When BaCa$_2$Ag$_2$ in P2$_1$/m, #11 is calculated with DFT (r2SCAN), the ρλ figure of merit along the worst transport axis is 38.4 ×10⁻¹⁶ Ω m².
We ran DFT (r2SCAN) on Sc$_8$Pd$_2$Pt in C2/m, #12 and found that its ρλ figure of merit along the worst transport axis is 68.5 ×10⁻¹⁶ Ω m² and its spin polarization of the current is 13 %.
We ran DFT (r2SCAN) on Zr$_2$NiRh in P2$_1$/m, #11 and found that its ρλ figure of merit along the worst transport axis is 14.8 ×10⁻¹⁶ Ω m².
We ran DFT (r2SCAN) on SrNiSn$_3$ in Cmmm, #65 and found that its ρλ figure of merit along the worst transport axis is 43.6 ×10⁻¹⁶ Ω m².
When Co2MnSi in P4/mmm is calculated with DFT (r2SCAN), the ρλ figure of merit along the worst transport axis is 16.0 ×10⁻¹⁶ Ω m² and the spin polarization of the current is 100 %.
When BaPdIn2Sn in I4mm is calculated with DFT (r2SCAN), the ρλ figure of merit along the worst transport axis is 19.9 ×10⁻¹⁶ Ω m².
We ran DFT (r2SCAN) on LaIr2GaP in P4/nmm and found that its ρλ figure of merit along the worst transport axis is 19.1 ×10⁻¹⁶ Ω m².
We ran r²SCAN+rVV10 on Y$_2$MgBi in P4/mmm, #123 and found that its ρλ figure of merit along the worst transport axis is 99.6 ×10⁻¹⁶ Ω m².
We ran DFT (r2SCAN) on Ti$_4$Sb$_2$AsP in P$\bar{3}$m1, #164 and found that its ρλ figure of merit along the worst transport axis is 55.6 ×10⁻¹⁶ Ω m².
We ran DFT (r2SCAN) on CrFe$_2$ in I4/mmm, #139 and found that its ρλ figure of merit along the worst transport axis is 14.1 ×10⁻¹⁶ Ω m² and its spin polarization of the current is -31 %.
We ran DFT (r2SCAN) on ordered LaGa$_{1.5}$Al$_{1.5}$ in P$\bar{6}$m2, #187 and found that its ρλ figure of merit along the worst transport axis is 41.0 ×10⁻¹⁶ Ω m².
When UCoGe in P6$_3$/mmc, #194 is calculated with DFT (r2SCAN), the ρλ figure of merit along the worst transport axis is 58.4 ×10⁻¹⁶ Ω m² and the spin polarization of the current is 78 %.
When Y$_3$SnS$_2$ in Immm, #71 is calculated with DFT (r2SCAN), the ρλ figure of merit along the worst transport axis is 27.0 ×10⁻¹⁶ Ω m².
We ran DFT (r2SCAN) on NdMnSi$_2$ in Cmcm, #63 and found that its ρλ figure of merit along the worst transport axis is 61.2 ×10⁻¹⁶ Ω m².
We ran DFT (r2SCAN) on Ba$_3$Pd$_3$Pt in C2/m, #12 and found that its ρλ figure of merit along the worst transport axis is 69.3 ×10⁻¹⁶ Ω m².
When Mn$_6$Si$_5$ in Ibam, #72 is calculated with DFT (r2SCAN), the ρλ figure of merit along the worst transport axis is 31.8 ×10⁻¹⁶ Ω m² and the spin polarization of the current is 42 %.
We ran DFT (r2SCAN) on Ca3Zn2Ge2 in C2/m and found that its ρλ figure of merit along the worst transport axis is 71.0 ×10⁻¹⁶ Ω m².
When Na$_3$CrV$_2$Te$_6$ in C2/m, #12 is calculated with r²SCAN+rVV10, the ρλ figure of merit along the worst transport axis is 361 ×10⁻¹⁶ Ω m² and the spin polarization of the current is -8 %.
When ScNiSn in P$\bar{6}$2m, #189 is calculated with DFT (r2SCAN), the ρλ figure of merit along the worst transport axis is 178 ×10⁻¹⁶ Ω m².
We ran DFT (r2SCAN) on Ba$_2$Ag$_4$InGe$_3$ in P$\bar{4}$m2, #115 and found that its ρλ figure of merit along the worst transport axis is 25.3 ×10⁻¹⁶ Ω m².
We ran DFT (r2SCAN) on Pt$_2$HfSn in Cmcm, #63 and found that its ρλ figure of merit along the worst transport axis is 24.6 ×10⁻¹⁶ Ω m².
When LaRhAuSn$_2$ in P4/nmm, #129 is calculated with DFT (r2SCAN), the ρλ figure of merit along the worst transport axis is 25.7 ×10⁻¹⁶ Ω m².
We ran DFT (r2SCAN) on Zr2Zn2GaAl in P-6m2 and found that its ρλ figure of merit along the worst transport axis is 28.6 ×10⁻¹⁶ Ω m².
We ran DFT (r2SCAN) on Y$_3$Ag$_4$Sn$_2$Si$_2$ in Immm, #71 and found that its ρλ figure of merit along the worst transport axis is 68.0 ×10⁻¹⁶ Ω m².